Task: estimate the r²SCAN result for the (11-21) facet of CoAl₆Si₂ (P-62m) (spin-unpolarized).
Answer: surface energy 1.23 J/m²

Q: What does r²SCAN give for the (310) surface of Sr4Ag2O5 (C2/m)?
A: The surface energy is 0.57 J/m².

Q: What does r2SCAN+rVV10 give for the (101) surface of PdSiTe2 (I-42d) (remark: perhaps lowered by a distortion)?
A: The surface energy is 0.27 J/m².

Task: estimate the HSE03 result for the (110) surface of Ca3SnSe4 (P4/mmm) (5.9 Å film) (remark: doubtful: it includes the strain energy of another functional's geometry).
Answer: surface energy 0.30 J/m²

Task: estimate the r²SCAN result for the (001) surface of Ag2CdSnSeS3 (Cm) (remark: may be polar).
Answer: surface energy 0.87 J/m²

Q: What does SevenNet-0 (machine-learned potential) give for the (11-20) facet of Li₂ZrF₆ (P-31m) (thickness t = 5.0 Å)?
A: The surface energy is 0.43 J/m².

Task: estimate the HSE12 result for the (100) surface of stannite Cu2HgGeS4 (I-42m) (13.6 Å film) (remark: doubtful: it includes the strain energy of another functional's geometry).
Answer: surface energy 1.00 J/m²

Q: What does r²SCAN give for the (101) facet of Zr₂Co (I4/mcm) (top layer Zr, then Co)?
A: The surface energy is 1.86 J/m².

Q: What does r²SCAN give for the (001) facet of Hf₄Zr₂Mo₂ON (I4/mmm)?
A: The surface energy is 1.64 J/m².

Q: What does r²SCAN give for the (116) facet of LuRh₂B₂ (I4/mmm)?
A: The surface energy is 1.87 J/m².

Task: estimate the r²SCAN result for the (210) facet of Ru₂Si (Pnma) (top layer Ru, then Si, Ru and Ru).
Answer: surface energy 2.26 J/m²

Task: estimate the HSE12 result for the (10-10) surface of Mg2Ge (P-62m) (12.3 Å film) (remark: doubtful: it includes the strain energy of another functional's geometry).
Answer: surface energy 0.90 J/m²

Task: estimate the r²SCAN result for the (110) facet of SrCdZn₂O₄ (I-42m).
Answer: surface energy 0.60 J/m²

Q: What does SCAN+rVV10 give for the (001) facet of CuZrF₆ (C2/m) (thickness t = 12.4 Å) (remark: doubtful: it includes the strain energy of another functional's geometry)?
A: The surface energy is 0.29 J/m².

Task: estimate the r²SCAN result for the (100) surface of wurtzite-derived Mg2SbN3 (Cmc21).
Answer: surface energy 1.41 J/m²

Task: estimate the r²SCAN result for the (01-12) facet of AgCoS₂ (R-3m) (top layer S, then AgCo).
Answer: surface energy 0.59 J/m²

Task: estimate the r2SCAN+U+rVV10 result for the (10-11) surface of MnV5Cl12 (P-3m1) (remark: may be polar).
Answer: surface energy 0.71 J/m²

Q: What does r2SCAN+U+rVV10 give for the (0001) facet of CdI2-type CoBr₂ (top layer Br, then Co)?
A: The surface energy is 0.12 J/m².

Q: What does r2SCAN+rVV10 give for the (011) facet of Cs₂UO₂(NO₃)₄ (P2₁/c)?
A: The surface energy is 0.23 J/m².

Q: What does r²SCAN give for the (110) facet of Zr₂TiAu (P4/mmm) (thickness t = 4.4 Å)?
A: The surface energy is 1.59 J/m².

Task: estimate the r²SCAN result for the (11-20) facet of Ge₂V₃S₆ (R-3) (remark: perhaps lowered by a distortion).
Answer: surface energy 0.78 J/m²

Q: What does r²SCAN give for the (100) facet of MgIn₂Ga₂ (P4/mbm) (thickness t = 3.6 Å)?
A: The surface energy is 0.66 J/m².

Q: What does GGA-PBEsol give for the (001) facet of orthorhombic BaCu₂S₂ (thickness t = 15.3 Å)?
A: The surface energy is 0.73 J/m².

Task: estimate the GGA-PBEsol result for the (0001) surface of MoZn3 (P63/mmc) (11.1 Å film).
Answer: surface energy 1.88 J/m²